Calculated properties

Task: estimate the phonons at Γ and the response to a field (r²SCAN) result for Ag7Te2Br3 in Cmc21.
Answer: static dielectric constant εs (AMSET input) 12.5 and effective polar phonon energy 10 meV

Task: estimate the phonons at Γ and the response to a field (r²SCAN) result for MgZn4O5 in P3m1, no. 156.
Answer: static dielectric constant εs (AMSET input) 8.3 and effective polar phonon energy 72 meV

Q: What does phonons at Γ and the response to a field (r²SCAN) give for half-Heusler VCoSn (temperature: 300, bands: hse06, carriers: holes, doping: 19)?
A: The static dielectric constant εs (AMSET input) is 44.4 and the effective polar phonon energy is 40 meV.

Task: estimate the phonons at Γ and the response to a field (r²SCAN) result for chalcopyrite BeSnAs2 in I-42d.
Answer: static dielectric constant εs (AMSET input) 13.3 and effective polar phonon energy 28 meV

Q: What does phonons at Γ and the response to a field (r²SCAN) give for PtI2 (platinum(II) iodide) in R-3, no. 148?
A: The static dielectric constant εs (AMSET input) is 7.3 and the effective polar phonon energy is 12 meV.

Task: estimate the phonons at Γ and the response to a field (r²SCAN+rVV10) result for TlLaF4 in Pnma, no. 62 (temperature: 900, bands: hse06, carriers: electrons, doping: 19).
Answer: static dielectric constant εs (AMSET input) 14.9 and effective polar phonon energy 35 meV

Task: estimate the phonons at Γ and the response to a field (r²SCAN+rVV10) result for Cu2BeSnTe4 in I-4, no. 82.
Answer: static dielectric constant εs (AMSET input) 14.7 and effective polar phonon energy 23 meV

Q: What does phonons at Γ and the response to a field (r²SCAN+rVV10) give for Pb3CdSe4 in R-3m (temperature: 600, bands: hse06, carriers: electrons, doping: 19)?
A: The static dielectric constant εs (AMSET input) is 101.8 and the effective polar phonon energy is 19 meV.

Q: What does phonons at Γ and the response to a field (r²SCAN) give for Sn5TeS4 in Cmc2_1, no. 36 (temperature: 600, bands: hse06, carriers: holes, doping: 19)?
A: The static dielectric constant εs (AMSET input) is 24.6 and the effective polar phonon energy is 26 meV.

Q: What does phonons at Γ and the response to a field (r²SCAN+rVV10) give for HgCd3Te4 in P-43m, no. 215?
A: The static dielectric constant εs (AMSET input) is 13.2 and the effective polar phonon energy is 13 meV.